formula & symmetry & case & functional & remark & result & measured \\
\hline
CaAl2O4 & P63 & - & r2SCAN meta-GGA & - & crystallographic density D$_x$ 2.94 g cm⁻³; signed distance to the hull of all other phases (positive above) 20 meV atom⁻¹; crystal binding energy relative to isolated atoms 6.25 eV per atom & CaAl2O4 (P21/c): density = 2.981 g/cm³ (298 K) \\
intermetallic Ba$_3$Ga$_5$ & P6$_3$/mmc & - & r2SCAN-L & - & electronic density of states near the Fermi level (within about 0.4 eV) 0.443 states/eV per atom & - \\
Zr(0001)–monolayer SnS$_2$ interface & - & - & r2SCAN+rVV10 with HSE06 band edges & the sheet didn't stay whole; this method failed a lab check: a barrier's change between two contacts, against spectra & electron injection barrier 1.233 eV; hole injection barrier 1.23 eV & - \\
O$_5$Te$_2$Ti$_2$Y$_2$ & I4/mmm & calculated at 300 K & r2SCAN+rVV10 & - & median mean free path of heat carriers 36 nm; median speed of heat-carrying phonons 2.5 km/s; median heat-carrier lifetime 13 ps & - \\
intermetallic La$_3$Ru$_2$Ga$_4$ & C2/m & - & r2SCAN meta-GGA & - & K$_0$ 79 GPa & - \\
CsCaP3O9 & Pnma & at 300 K & r2SCAN meta-GGA & - & frequency at which the normalised accumulated lattice thermal conductivity reaches 90% 345 1/cm & - \\
intermetallic Sr$_2$Au$_3$CuGa$_4$ & C222 & N$_{i}^{0}$, 30 atoms/cell & r2SCAN+SOC & - & electronic density of states near the Fermi level (within about 0.4 eV) 0.379 states/eV per atom & - \\
AsCl$_6$Cs$_2$K & Fm$\bar{3}$m & - & r2SCAN+rVV10 & - & ΔE$_{hull}$ 32 meV atom⁻¹; crystal binding energy relative to isolated atoms 3.13 eV per atom; crystallographic density D$_x$ 3.11 g cm⁻³ & - \\
BaSrAg2As2 & P-3m1 & at 300 K & r2SCAN+rVV10 & - & a-axis phonon thermal conductivity κ$_{ph}$ 3.1 W/m·K; lattice thermal conductivity κ$_l$ in the b direction 3.1 W/m·K; κ$_{lat}$ (c axis) 2.1 W/m·K & - \\
intermetallic CuGa$_2$ & I4/mcm & - & r2SCAN meta-GGA & - & real permittivity ε′ at 633 nm -17; imaginary permittivity ε″ at 633 nm 31 & - \\
intermetallic Yb$_2$In & Pnma & - & r2SCAN meta-GGA & metallic, and in good metals electrons carry most of the heat & B/G 1.71; longitudinal elastic wave velocity (v$_l$) 2.69 km/s; transverse wave speed c$_T$ 1.54 km/s; v$_m$ 1.71 km/s; Debye temperature θ$_D$ 166 K; lower limit of lattice thermal conductivity 0.34 W/m·K & - \\
Ga$_5$P$_4$Sb & Imm2 & - & HSE06 hybrid DFT & - & calculated band-gap energy 1.40 eV & - \\
Lu4Zr3O12 & P-1 & at 600 K & r2SCAN meta-GGA & - & cutoff frequency for 50% of the phonon heat transport in 100 nm grains 61 1/cm; cutoff frequency for 90% of the phonon heat transport in 100 nm grains 280 1/cm & - \\
InO$_3$Sb & P2$_1$/c & - & r2SCAN+rVV10 & - & volume 14.1 A^3/atom & - \\
La2Ag3In & Fmmm & - & r2SCAN meta-GGA & - & absorptive part of the interband relative permittivity at 3 eV 7.5; absorptive part of the interband relative permittivity at 5 eV 5.8 & - \\
zirconium tungsten vanadium carbide ZrWV$_2$C$_4$ & C2/m & - & r2SCAN meta-GGA & - & volume 10.3 A^3/atom & - \\